First-principles data

DFT (r2SCAN) run on hR24-tungsten triboride (space group R3̄m, rhombohedral) finished: wavelength of the dip in reflectivity = 730 nm, dip reflectance = 39 %
r2SCAN+U run on Ba6ZnCo5Si6O24 (space group P1) finished: number of electrons in occupied 3p states per Si atom = 0.9, occupied Si 3p band center relative to the valence band maximum = -4.49 eV, number of electrons in occupied 2p states per O atom = 5.3, occupied O 2p band center relative to the valence band maximum = -3.03 eV
r2SCAN+rVV10 run on Na₄HgP₂ (space group R3̄m, rhombohedral) finished: computed direct gap Eg^dir = 1.47 eV, computed band-gap energy (incl. SOC) = 1.11 eV
r2SCAN+U+rVV10 run on trivanadium heptaoxide (V₃O₇) (space group Pmmn, orthorhombic) finished: average V Bader charge = 2.26 e, average O Bader charge = -0.97 e
DFT (r2SCAN) run on TiNbV (space group P4/nmm, tetragonal) finished: absorption cross section per unit volume of a small sphere in water from 400 to 700 nm = 13 μm²/μm³, absorption cross section per unit volume of a small sphere in water from 700 to 1350 nm = 4.1 μm²/μm³
DFT (r2SCAN) run on Y6In3O (space group Cmc21) finished: N(EF) = 0.51 per eV per atom
DFT (PBEsol) run on Cs₂TlCl₅ (space group I4mm, tetragonal) finished: wavenumber of the lowest-lying optical phonon at the Brillouin zone centre (negative if imaginary) = 20.28 1/cm, orientationally averaged electronic relative permittivity εr,∞ = 2.948, directionally averaged long-wavelength refractive index = 1.717
SCAN run on Na₂AlI₃ (space group Immm, orthorhombic) finished: computed direct band gap = 1.999 eV